Computed values

| compound | symmetry | functional | remark | total magnetic moment [μB per formula unit] |
|---|---|---|---|---|
| Sc7Ti2TaN10 | P2/m | r²SCAN | - | 0.00 |
| RaSmCdPSe2 | Cmcm | r²SCAN | 4f moments left out | 0.00 |
| Sc2CoAl4Si2 | I4/mmm, #139 | r²SCAN | - | 0.00 |
| ReTiMoS6 | P3m1 | r2SCAN+rVV10 | another spin order may be lower | 0.56 |
| CrNbO4 (chromium niobate) | Cmmm, #65 | DFT-LDA | other calculations of this phase find no net moment | 2.99 |
| Cs2WO4 (cesium tungstate) | Pnma, #62 | r2SCAN+rVV10 | - | 0.00 |
| LiNbWO6 | R3 | r2SCAN+rVV10 | - | 0.00 |
| AgVI3 | R-3 | r2SCAN+U+rVV10 | the magnetic order is undecided | 3.0 |
| YScSi2H2 | Amm2 | r²SCAN | - | 0.00 |
| Y3Fe5O12 (YIG) | Ia-3d, #230 | vdW-DF2 | - | 5.0 |
| Mn6C2O | P-42_1m, #113 | HSE12 | another spin order may be lower | 21.37 |
| Rb2MnCl4 (rubidium tetrachloromanganate(II)) | I4/mmm, #139 | HSE | other calculations of this phase find no net moment | 5.00 |
| SrCaEr6Ir14Si14 | Pmm2, #25 | r²SCAN | 4f moments left out | 0.00 |
| TlAuCl4 (thallium tetrachloroaurate) | I4/mcm, #140 | r2SCAN+rVV10 | - | 0.00 |
| PuPt2 | Fd-3m | rMS-RPBEl | - | 5.13 |
| MgGaTiO4 | P4122 | r2SCAN+U | - | 0.00 |
| Rh6PtSn | C2/m, #12 | r²SCAN | - | 1.09 |
| RbGeAs | P6_3mc, #186 | r²SCAN | - | 0.00 |
| Al3OF7 | Cmcm, #63 | r²SCAN | - | 0.00 |
| Ru4RhGa5 | P4/mmm, #123 | r²SCAN | - | 0.42 |
| Mg3Cd5 | I4/mmm, #139 | r²SCAN | - | 0.00 |
| VPbO2 | R-3m, #166 | r2SCAN+rVV10 | another spin order may be lower | 1.82 |
| Ba2CoO4 | Pnma, #62 | r²SCAN | - | 0.00 |
| SrCa4Si2 | C2/c, #15 | r²SCAN | the magnetic order is undecided | 1.86 |